DFT results

Formula & Symmetry & Theory & Result \\
\hline
In4(P2S6)3 & P21/c & r2SCAN+rVV10 & cell volume (Z = 2) 1258 Å³ \\
Mg4Zn3CdSe8 & C2 & r2SCAN meta-GGA & unit cell volume 805.4 Å³; number of atoms in the cell 32; volume per atom 25.17 Å³ \\
α-lead monoxide & P4/nmm & DFT-LDA & volume of the unit cell 75.19 Å³; number of atoms in the cell 4 \\
D1a Ni4Mo & - & DFT (PBE) & cell volume V (10 atoms) 116.8 Å³ \\
Cd3Zn4S5Se2 & R3m & r2SCAN meta-GGA & unit cell volume (hexagonal axes, 42 atoms) 959.2 Å³ \\
GaCs6Sb3 & P6_3/mmc & HSE06+D3 & unit cell volume (Z = 2) 830.2 Å³; volume per atom 41.51 Å³ \\
AuCu3I4 & P-43m & N12 & unit cell volume 229.3 Å³; number of atoms in the cell 8 \\
CsAg7Bi8F32 & Imm2 & r2SCAN0 & unit cell volume (96 atoms) 1526 Å³; volume per atom 15.90 Å³ \\
AgBa2P & Fm-3m & r2SCAN+rVV10 & unit cell volume (Z = 4) 488.5 Å³ \\
Al2BaSi2 & Pnma & DFT (PBE) & unit cell volume (Z = 4) 469.7 Å³ \\
BeZnTeSe & Cc & r2SCAN meta-GGA & volume of the conventional unit cell 359.7 Å³; number of atoms in the cell 16 \\
IrAu3N & Pm-3m & revPBE & volume of the unit cell 81.22 Å³; number of formula units Z 1 \\